Computed values

Y6RuRh5 [Cmmm]; r2SCAN; Re ε_r at 633 nm wavelength -4.4; ε_2 at 633 nm 9.8
PrLa2Na3Te6 [C2/m]; r2SCAN+rVV10; V/N 33.9 Å³/atom
YbPt(CO3)2 [P-1]; r2SCAN; density of states at the Fermi level 0.48 per eV per atom
KNaCaMg5Si8O22F2 [C2]; r2SCAN; K-site V_zz -3.31 ×10²¹ V/m²; potassium electric field gradient (EFG) asymmetry parameter 0.78; magnitude of e²qQ/h at the K site 4.82 MHz; highest nuclear quadrupole resonance frequency of potassium 2.64 MHz; Na-site V_zz -1.01 ×10²¹ V/m²; sodium electric field gradient (EFG) asymmetry parameter 0.92
hexagonal MgRbF3, Cl substitutional on F, Wyck. 6h, x/a = 0.52, y/b = 0.04, z/c = 0.25; r2SCAN with HSE06 band edges; E_ZPL (electron capture, initial charge +1) 7.76 eV; reorganisation energy λ for electron capture by a centre of charge +1 1.53 eV; average phonon energy ⟨ħω⟩ for electron trapping at a defect of charge +1 45 meV; lower bound on the Huang–Rhys factor S for electron capture in charge state +1 34.0; classical barrier for nonradiative electron capture in the +1 charge state 6.33 eV; emission peak energy for radiative electron capture in charge state +1 6.23 eV
amorphous (Al2O3)0.383(BaO)0.355(SiO2)0.227(B2O3)0.035; r2SCAN+rVV10 (remark: a learned potential made the glass; this method failed its lab check; its conductivities tend to be low); Allen–Feldman thermal conductivity κ_AF at T = 100 K 0.342 W m⁻¹ K⁻¹; Allen–Feldman thermal conductivity κ_AF at T = 150 K 0.475 W m⁻¹ K⁻¹; Allen–Feldman thermal conductivity κ_AF at T = 200 K 0.569 W m⁻¹ K⁻¹; Allen–Feldman thermal conductivity κ_AF at T = 250 K 0.636 W m⁻¹ K⁻¹; Allen–Feldman thermal conductivity κ_AF at T = 400 K 0.750 W m⁻¹ K⁻¹; Allen–Feldman thermal conductivity κ_AF at T = 500 K 0.787 W m⁻¹ K⁻¹
LuNaRb2Br6 [Fm-3m]; r2SCAN+rVV10; electron band mass 0.41 m_e
Ir3Sc [I4/mmm]; r2SCAN; reflection dip wavelength λ_dip 410 nm; dip reflectivity R_dip 51 %
Ba3S2Te [P-3m1]; PBEsol; calculated VBM–CBM gap 1.37 eV
Cr4GaNiSe8 [F-43m], at a temperature of 300 K; r2SCAN; lattice thermal conductivity 10 W m⁻¹ K⁻¹; lattice thermal conductivity κ_pure of isotopically pure material 10 W m⁻¹ K⁻¹; lattice thermal conductivity including grain-boundary scattering (100 nm grains) 5.1 W m⁻¹ K⁻¹; phonon thermal diffusivity D_ph 5.3 mm²/s; C_V/V 1.90 MJ/(m³ K); heat-capacity-weighted anharmonic linewidth (% of frequency) 0.56
Ga5NiSc6 [Cmmm]; r2SCAN; density of states at the Fermi level 0.48 per eV per atom
Al9Pt2Ca [I41/amd]; r2SCAN; unscreened Drude plasma frequency ħω_p 3.30 eV; minimum unscreened ħω_p over polarizations 2.19 eV; position of the lowest plasmon resonance 16.66 eV; −Re(ε)/Im(ε) at a wavelength of 633 nm 0.30; fraction of incident sunlight absorbed by an opaque specimen 32 %; T_vis of a 10 nm film 15 %
C10H8Br2Cl2N2Pd [P-1], pressure: 1 GPa; HSE06+D3(BJ); calculated VBM–CBM gap 4.00 eV
RhCoW2 [I4/mmm]; r2SCAN; W 5d PDOS at E_F (states/eV/W atom) 0.49; Co 3d PDOS at E_F (states/eV/Co atom) 0.55; Rh 4d PDOS at E_F (states/eV/Rh atom) 0.34
ordered TlCd1.5Zn0.5O5B [Pbam], (201) face; r2SCAN; surface ionization energy 5.92 eV
ordered Ga0.5Al0.5Sb [R3m]; HSE06; lowest ω_opt(Γ) (< 0 if imaginary) 42.22 cm^-1